r²SCAN gives hexagonal ReB<sub>2</sub> (P6<sub>3</sub>/mmc, No. 194) a unscreened plasma energy of free electrons of 6.19 eV, a least unscreened plasma energy over polarisations of 4.59 eV, a lowest plasmon of 1.58 eV, an interband onset of 1.69 eV, a width of clear window above plasmon of 0.11 eV and a sunlight absorbed by an opaque piece of 51 %.
r²SCAN gives Pd4AuSn (C2/m) a unscreened plasma energy of free electrons of 5.84 eV, a least unscreened plasma energy over polarisations of 5.10 eV, a plasmonic quality −ε1/ε2 at 633 nm of 0.55, a sunlight absorbed by an opaque piece of 34 %, a daylight through a 10 nm film of 30 % and a width of hyperbolic range of 0.00 eV.
r²SCAN predicts that Mg<sub>5</sub>Rh intermetallic (C2/m, No. 12) has a unscreened plasma energy of free electrons of 5.17 eV, a least unscreened plasma energy over polarisations of 4.35 eV, a lowest plasmon of 11.16 eV, a plasmonic quality −ε1/ε2 at 633 nm of 0.40, a sunlight absorbed by an opaque piece of 31 % and a daylight through a 10 nm film of 20 %.
r²SCAN gives Sc<sub>6</sub>Cu<sub>7</sub>Zn<sub>16</sub> intermetallic (Fm-3m, No. 225) a unscreened plasma energy of free electrons of 2.48 eV, a lowest plasmon of 13.10 eV, a plasmonic quality −ε1/ε2 at 633 nm of 0.42, a sunlight absorbed by an opaque piece of 34 %, a daylight through a 10 nm film of 30 % and a mean interband ε2 from 800 to 2500 nm of 64.
r²SCAN gives indium molybdenum selenide (InMo<sub>3</sub>Se<sub>3</sub>) (P6<sub>3</sub>/m, No. 176) a unscreened plasma energy of free electrons of 1.73 eV, a least unscreened plasma energy over polarisations of 0.15 eV, a lowest plasmon of 0.70 eV, an interband onset of 1.79 eV, a width of clear window above plasmon of 1.08 eV and a sunlight absorbed by an opaque piece of 58 %.
r²SCAN predicts that In<sub>3</sub>Sn<sub>2</sub>Bi intermetallic (P2<sub>1</sub>/m, No. 11) has a unscreened plasma energy of free electrons of 6.34 eV, a least unscreened plasma energy over polarisations of 5.55 eV, a lowest plasmon of 12.29 eV, a plasmonic quality −ε1/ε2 at 633 nm of 1.1, a sunlight absorbed by an opaque piece of 17 % and a daylight through a 10 nm film of 12 %.
r²SCAN predicts that Sc<sub>8</sub>GeTe<sub>4</sub>Se<sub>3</sub> (R-3m, No. 166) has a unscreened plasma energy of free electrons of 3.04 eV, a least unscreened plasma energy over polarisations of 2.21 eV, a lowest plasmon of 17.26 eV, a sunlight absorbed by an opaque piece of 57 %, a daylight through a 10 nm film of 49 % and a width of hyperbolic range of 0.45 eV.
r²SCAN predicts that NiCu<sub>12</sub>Au<sub>3</sub> intermetallic (P4/mmm, No. 123) has a unscreened plasma energy of free electrons of 6.33 eV, a least unscreened plasma energy over polarisations of 6.20 eV, a plasmonic quality −ε1/ε2 at 633 nm of 1.0, a sunlight absorbed by an opaque piece of 24 %, a daylight through a 10 nm film of 34 % and a width of hyperbolic range of 0.00 eV.
r²SCAN predicts that La₂Rh₅ZnB₂ (P4/mbm) has a unscreened plasma energy of free electrons of 3.66 eV, a least unscreened plasma energy over polarisations of 3.29 eV, a lowest plasmon of 12.94 eV, a sunlight absorbed by an opaque piece of 47 %, a daylight through a 10 nm film of 28 % and a width of hyperbolic range of 0.00 eV.
r²SCAN gives rhodium zinc boride (Rh<sub>6</sub>Zn<sub>5</sub>B) (Immm, No. 71) a unscreened plasma energy of free electrons of 5.60 eV, a least unscreened plasma energy over polarisations of 5.19 eV, a lowest plasmon of 16.99 eV, a sunlight absorbed by an opaque piece of 38 %, a daylight through a 10 nm film of 27 % and a width of hyperbolic range of 0.00 eV.
r²SCAN predicts that yttrium actinium sulfide (Y<sub>2</sub>AcS<sub>4</sub>) (Cmcm, No. 63) has a unscreened plasma energy of free electrons of 2.53 eV, a least unscreened plasma energy over polarisations of 1.55 eV, a lowest plasmon of 1.61 eV, a width of clear window above plasmon of 2.22 eV, a sunlight absorbed by an opaque piece of 72 % and a daylight through a 10 nm film of 89 %.
r²SCAN gives Mg2Pt3Al5 (Cmc21) a unscreened plasma energy of free electrons of 4.21 eV, a least unscreened plasma energy over polarisations of 3.42 eV, a lowest plasmon of 16.99 eV, a plasmonic quality −ε1/ε2 at 633 nm of 0.52, a sunlight absorbed by an opaque piece of 30 % and a daylight through a 10 nm film of 25 %.